Calculated properties

At the HSE06 + SOC level, conduction electrons in isokite (CaMg(PO₄)F) shows a highest power factor over relaxation time (300 K) of 2.9 ×10¹⁰ W/(m K² s), a highest power factor over relaxation time (600 K) of 8.3 ×10¹⁰ W/(m K² s) and a highest power factor over relaxation time (900 K) of 15 ×10¹⁰ W/(m K² s).
According to HSE06 + SOC, positive charge carriers (holes) in Sr₂Mg₂As₃ [C2/m] has a highest power factor over relaxation time (300 K) of 7.0 ×10¹⁰ W/(m K² s), a highest power factor over relaxation time (600 K) of 14 ×10¹⁰ W/(m K² s) and a highest power factor over relaxation time (900 K) of 19 ×10¹⁰ W/(m K² s).
At the r2SCAN + SOC level, conduction electrons in SmRh₃C [Pm3̄m] (remark: The undoped crystal's own electrons and holes change the coefficient by 10 μV/K or more up to 10²¹ per cm³ at 300 K, up to 10²¹ at 600 K and up to 10²¹ at 900 K, and the second set's often at heavier doping and lower temperature too. Those values hang on the overlap, and on giving electrons and holes the same relaxation time. r2SCAN can close a real gap. In the DFT code and without spin-orbit coupling, HSE06 gives these bands no gap) shows a highest power factor over relaxation time (300 K) of 0.90 ×10¹⁰ W/(m K² s), a highest power factor over relaxation time (600 K) of 3.5 ×10¹⁰ W/(m K² s) and a highest power factor over relaxation time (900 K) of 6.6 ×10¹⁰ W/(m K² s).
According to r2SCAN + SOC, electrons in CsAu3S2 [P-3m1] has a highest power factor over relaxation time (with a coefficient of at least 100 microvolt per K, 300 K) of 11 ×10¹⁰ W/(m K² s).
According to HSE06 + SOC, positive charge carriers (holes) in BiSb₃S₆ [P2₁/m] has a highest power factor over relaxation time (300 K) of 7.2 ×10¹⁰ W/(m K² s), a highest power factor over relaxation time (600 K) of 12 ×10¹⁰ W/(m K² s) and a highest power factor over relaxation time (900 K) of 16 ×10¹⁰ W/(m K² s).
At the r2SCAN + SOC level, positive charge carriers (holes) in BaAgAuSiTe₄ [C2] (remark: The undoped crystal's own electrons and holes change the coefficient by 10 μV/K or more up to 10¹⁸ per cm³ at 300 K, up to 10¹⁹ at 600 K and up to 10¹⁹ at 900 K, and the second set's often at heavier doping and lower temperature too. Those values hang on the gap, and on giving electrons and holes the same relaxation time. r2SCAN usually makes a gap too narrow. HSE06 gives these bands a gap of 0.44 eV) shows a highest power factor over relaxation time (300 K) of 5.2 ×10¹⁰ W/(m K² s), a highest power factor over relaxation time (600 K) of 11 ×10¹⁰ W/(m K² s) and a highest power factor over relaxation time (900 K) of 16 ×10¹⁰ W/(m K² s).
At the HSE06 + SOC level, holes in Zn2AlAsO6 [C2/c] shows a highest power factor over relaxation time (300 K) of 28 ×10¹⁰ W/(m K² s), a highest power factor over relaxation time (600 K) of 34 ×10¹⁰ W/(m K² s) and a highest power factor over relaxation time (900 K) of 35 ×10¹⁰ W/(m K² s).
According to r2SCAN + SOC, positive charge carriers (holes) in Sr₂InGaO₅ [Cmc2₁] has a highest power factor over relaxation time (300 K) of 18 ×10¹⁰ W/(m K² s), a highest power factor over relaxation time (600 K) of 28 ×10¹⁰ W/(m K² s) and a highest power factor over relaxation time (900 K) of 31 ×10¹⁰ W/(m K² s).
According to r2SCAN + SOC, holes in Ba2Mg(BO3)2 [R-3m] has a highest power factor over relaxation time (300 K) of 6.5 ×10¹⁰ W/(m K² s), a highest power factor over relaxation time (600 K) of 15 ×10¹⁰ W/(m K² s) and a highest power factor over relaxation time (900 K) of 26 ×10¹⁰ W/(m K² s).
At the r2SCAN + SOC level, holes in HgZnSeS [R3m] (remark: The undoped crystal's own electrons and holes change the coefficient by 10 μV/K or more up to 10¹⁸ per cm³ at 600 K and up to 10¹⁹ at 900 K, and the second set's often at heavier doping and lower temperature too. Those values hang on the gap, and on giving electrons and holes the same relaxation time. r2SCAN usually makes a gap too narrow. HSE06 gives these bands a gap of 1.18 eV) shows a highest power factor over relaxation time (with a coefficient of at least 100 microvolt per K, 300 K) of 9.9 ×10¹⁰ W/(m K² s).
According to HSE06 + SOC, holes in AuTeI [P21/c] has a highest power factor over relaxation time (300 K) of 7.1 ×10¹⁰ W/(m K² s), a highest power factor over relaxation time (600 K) of 15 ×10¹⁰ W/(m K² s) and a highest power factor over relaxation time (900 K) of 23 ×10¹⁰ W/(m K² s).
According to HSE06 + SOC, conduction electrons in AgCd₂InSe₄ [I4̄2m] has a highest power factor over relaxation time (300 K) of 1.3 ×10¹⁰ W/(m K² s), a highest power factor over relaxation time (600 K) of 3.5 ×10¹⁰ W/(m K² s) and a highest power factor over relaxation time (900 K) of 6.3 ×10¹⁰ W/(m K² s).
According to r2SCAN + SOC, positive charge carriers (holes) in AgCu₂SbSe₄ [I4̄2m] (remark: The undoped crystal's own electrons and holes change the coefficient by 10 μV/K or more up to 10²⁰ per cm³ at 300 K, up to 10²⁰ at 600 K and up to 10²¹ at 900 K, and the second set's often at heavier doping and lower temperature too. Those values, of which some even have their sign reversed, hang on the overlap, and on giving electrons and holes the same relaxation time. r2SCAN can close a real gap) has a highest power factor over relaxation time (300 K) of 12 ×10¹⁰ W/(m K² s), a highest power factor over relaxation time (600 K) of 39 ×10¹⁰ W/(m K² s) and a highest power factor over relaxation time (900 K) of 57 ×10¹⁰ W/(m K² s).
At the HSE06 + SOC level, conduction electrons in BaLa₂ZnO₅ [I4/mcm] shows a highest power factor over relaxation time (300 K) of 4.4 ×10¹⁰ W/(m K² s), a highest power factor over relaxation time (600 K) of 11 ×10¹⁰ W/(m K² s) and a highest power factor over relaxation time (900 K) of 18 ×10¹⁰ W/(m K² s).
According to HSE06 + SOC, conduction electrons in SrZnOSe [P6₃mc] has a highest power factor over relaxation time (with a coefficient of at least 100 microvolt per K, 900 K) of 11 ×10¹⁰ W/(m K² s).
According to r2SCAN + SOC, conduction electrons in AgZnAsO₄ [I4̄] has a highest power factor over relaxation time (300 K) of 2.5 ×10¹⁰ W/(m K² s), a highest power factor over relaxation time (600 K) of 6.8 ×10¹⁰ W/(m K² s) and a highest power factor over relaxation time (900 K) of 12 ×10¹⁰ W/(m K² s).
According to HSE06 + SOC, conduction electrons in monoclinic tungstic oxide [P2₁/c] has a highest power factor over relaxation time (300 K) of 13 ×10¹⁰ W/(m K² s), a highest power factor over relaxation time (600 K) of 28 ×10¹⁰ W/(m K² s) and a highest power factor over relaxation time (900 K) of 43 ×10¹⁰ W/(m K² s).
At the r2SCAN + SOC level, holes in CuAlSnS4 [Imma] (remark: The undoped crystal's own electrons and holes change the coefficient by 10 μV/K or more up to 10¹⁸ per cm³ at 600 K and up to 10¹⁹ at 900 K, and the second set's often at heavier doping and lower temperature too. Those values, of which some even have their sign reversed, hang on the gap, and on giving electrons and holes the same relaxation time. r2SCAN usually makes a gap too narrow. HSE06 gives these bands a gap of 1.46 eV) shows a highest power factor over relaxation time (300 K) of 38 ×10¹⁰ W/(m K² s), a highest power factor over relaxation time (600 K) of 56 ×10¹⁰ W/(m K² s) and a highest power factor over relaxation time (900 K) of 63 ×10¹⁰ W/(m K² s).
At the HSE06 + SOC level, positive charge carriers (holes) in Ag₃O [P3̄1m] shows a highest power factor over relaxation time (300 K) of 11 ×10¹⁰ W/(m K² s), a highest power factor over relaxation time (600 K) of 29 ×10¹⁰ W/(m K² s) and a highest power factor over relaxation time (900 K) of 42 ×10¹⁰ W/(m K² s).
According to HSE06 + SOC, conduction electrons in Na₂AuBi [Cmcm] has a highest power factor over relaxation time (300 K) of 8.6 ×10¹⁰ W/(m K² s), a highest power factor over relaxation time (600 K) of 26 ×10¹⁰ W/(m K² s) and a highest power factor over relaxation time (900 K) of 51 ×10¹⁰ W/(m K² s).
According to r2SCAN + SOC, electrons in Li3In2(PO4)3 [R-3] has a highest power factor over relaxation time (300 K) of 3.1 ×10¹⁰ W/(m K² s), a highest power factor over relaxation time (600 K) of 8.5 ×10¹⁰ W/(m K² s) and a highest power factor over relaxation time (900 K) of 15 ×10¹⁰ W/(m K² s).
According to r2SCAN + SOC, conduction electrons in C₁₂H₈FeN₁₀ [C2/m] (remark: The undoped crystal's own electrons and holes change the coefficient by 10 μV/K or more up to 10¹⁸ per cm³ at 900 K, and the second set's often at heavier doping and lower temperature too. Those values hang on the gap, and on giving electrons and holes the same relaxation time. r2SCAN usually makes a gap too narrow. HSE06 gives these bands a gap of 2.90 eV; The electrons are so heavy that they may hop rather than move in bands, which the calculation assumes) has a highest power factor over relaxation time (300 K) of 6.5 ×10¹⁰ W/(m K² s), a highest power factor over relaxation time (600 K) of 6.1 ×10¹⁰ W/(m K² s) and a highest power factor over relaxation time (900 K) of 5.3 ×10¹⁰ W/(m K² s).
At the r2SCAN + SOC level, holes in BaCaMgBi2 [Cmc21] (remark: The undoped crystal's own electrons and holes change the coefficient by 10 μV/K or more up to 10¹⁸ per cm³ at 300 K, up to 10¹⁹ at 600 K and up to 10²⁰ at 900 K, and the second set's often at heavier doping and lower temperature too. Those values, of which some even have their sign reversed, hang on the gap, and on giving electrons and holes the same relaxation time. r2SCAN usually makes a gap too narrow. HSE06 gives these bands a gap of 0.11 eV) shows a highest power factor over relaxation time (300 K) of 2.0 ×10¹⁰ W/(m K² s), a highest power factor over relaxation time (600 K) of 7.1 ×10¹⁰ W/(m K² s) and a highest power factor over relaxation time (900 K) of 14 ×10¹⁰ W/(m K² s).
According to r2SCAN + SOC, positive charge carriers (holes) in Ba₃V₂Se₈ [R3̄m] (remark: The undoped crystal's own electrons and holes change the coefficient by 10 μV/K or more up to 10¹⁸ per cm³ at 900 K, and the second set's often at heavier doping and lower temperature too. Those values hang on the gap, and on giving electrons and holes the same relaxation time. r2SCAN usually makes a gap too narrow. HSE06 gives these bands a gap of 1.50 eV) has a highest power factor over relaxation time (with a coefficient of at least 100 microvolt per K, 300 K) of 6.0 ×10¹⁰ W/(m K² s) and a highest power factor over relaxation time (with a coefficient of at least 100 microvolt per K, 600 K) of 19 ×10¹⁰ W/(m K² s).
According to HSE06 + SOC, conduction electrons in stannite copper cadmium germanium selenide [I4̄2m] has a highest power factor over relaxation time (with a coefficient of at least 100 microvolt per K, 300 K) of 1.2 ×10¹⁰ W/(m K² s), a highest power factor over relaxation time (with a coefficient of at least 100 microvolt per K, 600 K) of 3.3 ×10¹⁰ W/(m K² s) and a highest power factor over relaxation time (with a coefficient of at least 100 microvolt per K, 900 K) of 12 ×10¹⁰ W/(m K² s).
According to HSE06 + SOC, electrons in Ca4AsNSe [I4mm] has a highest power factor over relaxation time (with a coefficient of at least 100 microvolt per K, 600 K) of 8.3 ×10¹⁰ W/(m K² s) and a highest power factor over relaxation time (with a coefficient of at least 100 microvolt per K, 900 K) of 18 ×10¹⁰ W/(m K² s).
At the HSE06 + SOC level, conduction electrons in cadmium hexacyanoruthenate(II) (Cd₂Ru(CN)₆) [P3̄1m] shows a highest power factor over relaxation time (with a coefficient of at least 100 microvolt per K, 300 K) of 3.6 ×10¹⁰ W/(m K² s).
At the HSE06 + SOC level, positive charge carriers (holes) in Mg₃CdSe₄ [P4̄3m] shows a highest power factor over relaxation time (300 K) of 9.9 ×10¹⁰ W/(m K² s), a highest power factor over relaxation time (600 K) of 33 ×10¹⁰ W/(m K² s) and a highest power factor over relaxation time (900 K) of 55 ×10¹⁰ W/(m K² s).
According to HSE06 + SOC, positive charge carriers (holes) in Sr₃CaS₄ [Cmmm] has a highest power factor over relaxation time (with a coefficient of at least 100 microvolt per K, 300 K) of 8.9 ×10¹⁰ W/(m K² s).
According to HSE06 + SOC, conduction electrons in BaCuSb [P6₃/mmc] has a highest power factor over relaxation time (300 K) of 12 ×10¹⁰ W/(m K² s), a highest power factor over relaxation time (600 K) of 38 ×10¹⁰ W/(m K² s) and a highest power factor over relaxation time (900 K) of 66 ×10¹⁰ W/(m K² s).
According to r2SCAN + SOC, positive charge carriers (holes) in PbNb₃S₆ [P6₃/mcm] (remark: The undoped crystal's own electrons and holes change the coefficient by 10 μV/K or more up to 10²¹ per cm³ at 300 K, up to 10²¹ at 600 K and up to 10²¹ at 900 K, and the second set's often at heavier doping and lower temperature too. Those values hang on the overlap, and on giving electrons and holes the same relaxation time. r2SCAN can close a real gap. HSE06 gives these bands no gap) has a highest power factor over relaxation time (300 K) of 2.0 ×10¹⁰ W/(m K² s), a highest power factor over relaxation time (600 K) of 7.4 ×10¹⁰ W/(m K² s) and a highest power factor over relaxation time (900 K) of 14 ×10¹⁰ W/(m K² s).
According to HSE06 + SOC, positive charge carriers (holes) in tin oxalate (SnC₂O₄) [C2/c] has a highest power factor over relaxation time (300 K) of 32 ×10¹⁰ W/(m K² s), a highest power factor over relaxation time (600 K) of 45 ×10¹⁰ W/(m K² s) and a highest power factor over relaxation time (900 K) of 49 ×10¹⁰ W/(m K² s).